Simulation summary

Calculations on ZrSi2 (Fddd) with PET-MAD-S 1.6 (machine-learned potential) yield a unit-cell volume (Z = 8) of 399.8 Å³.

With r2SCAN+rVV10, we obtain for Rb2PbF6 (P-3m1) a unit-cell volume (Z = 1) of 151.7 Å³.

Calculations on InAl3N3As (P3m1) with PET-OMat-S (machine-learned potential) yield a unit-cell volume of 116.5 Å³, a number of formula units Z of 1 and a volume per atom of 14.56 Å³.

With vdW-DF2, we obtain for TiSi (Cmcm) a unit-cell volume (8 atoms) of 124.9 Å³.

Calculations on GdMnRuGe2 (I-4m2) with DFT (PBEsol) yield a unit-cell volume (10 atoms) of 169.9 Å³ and a volume per atom of 16.99 Å³.

With DFT (r2SCAN), we obtain for BaRu3Ge6 (Cmcm) a unit-cell volume of 791.6 Å³, a number of atoms in the cell of 40 and a volume per atom of 19.79 Å³.

Calculations on Ga7As6Sb (I-4m2) with GFN1-xTB (tight binding) yield a unit-cell volume (28 atoms) of 693.8 Å³ and a volume per atom of 24.78 Å³.

Calculations on Ti4Mn4Co4Sn3Ge (P-43m) with hybrid DFT (HSE06) yield a unit-cell volume of 209.6 Å³ and a number of formula units Z of 1.

Calculations on Sn3Si (Im-3m) with DFT (r2SCAN) yield a unit-cell volume (8 atoms) of 204.2 Å³ and a volume per atom of 25.52 Å³.

With PET-OMat-S (machine-learned potential), we obtain for MgGeSi2N4 (I-4) a unit-cell volume of 186.5 Å³ and a number of atoms in the cell of 16.

Calculations on HfIrAuSn (I-4m2) with PET-OMAD-S (machine-learned potential) yield a unit-cell volume of 143.3 Å³ and a number of atoms in the cell of 8.

Calculations on CuInSiS4 (I-4) with r2SCANh yield a unit-cell volume of 304.6 Å³ and a number of atoms in the cell of 14.

With SevenNet-l3i5+D3(BJ) (machine-learned potential), we obtain for Ga2TaNbO8 (Cm) a unit-cell volume of 306.2 Å³ and a number of formula units Z of 2.

Calculations on Nb2O5 (P2/m) with DFT (r2SCAN) yield a unit-cell volume of 96.70 Å³, a number of formula units Z of 1 and a volume per atom of 13.81 Å³.

Calculations on B20 MnSi (P213) with DFT (PBE) yield a unit-cell volume of 92.21 Å³, a number of atoms in the cell of 8 and a volume per atom of 11.53 Å³.

With DFT (r2SCAN), we obtain for Pd7AuP2 (I4/mmm) a unit-cell volume of 306.4 Å³ and a number of formula units Z of 2.